Calculated properties

Calculations on cubic CdCs2F6K (Fm-3m, #225) with r2SCAN meta-GGA yield a mean field temperature of 400 K, a Curie Weiss temperature of 382 K and a magnon bandwidth of 2080 meV.